orthorhombic yttrium silver selenide YAg5Se4 (No. 71)
functional: r2SCAN
E_hull: 66 meV per atom
E_coh per atom: 3.45 eV/atom
mass per unit volume: 6.62 g/cc

tetragonal Sr2Pb2GdCu3O8 (No. 123)
functional: r2SCAN+U
E_hull: 13 meV per atom
mass per unit volume: 7.65 g/cc
E_form (SOC): -1.934 eV/atom

SrGeAs2 (I-42d)
functional: r2SCAN+rVV10
E_hull: 75 meV per atom
E_coh per atom: 3.70 eV/atom
mass per unit volume: 4.89 g/cc

Li2CaP2O7 (R32)
functional: r2SCAN
E_hull: 58 meV per atom
E_coh per atom: 5.35 eV/atom
mass per unit volume: 2.37 g/cc

Cs2AcUS4 (P2/m)
functional: r2SCAN+rVV10
E_hull: 14 meV per atom
E_coh per atom: 4.92 eV/atom
mass per unit volume: 5.47 g/cc
E_form (SOC): -1.944 eV/atom

orthorhombic lanthanum chromium sulfide La3CrS6 (No. 58)
functional: r2SCAN
E_hull: 23 meV per atom
E_coh per atom: 5.44 eV/atom
mass per unit volume: 4.84 g/cc

monoclinic Cs2Li2GeCl6 (No. 12)
functional: r2SCAN+rVV10
E_hull: 84 meV per atom
E_coh per atom: 3.36 eV/atom
mass per unit volume: 2.98 g/cc

triclinic lithium iron tungsten oxide Li2FeW2O8 (No. 2)
functional: r2SCAN+U
E_hull: 0.0 meV per atom
mass per unit volume: 6.79 g/cc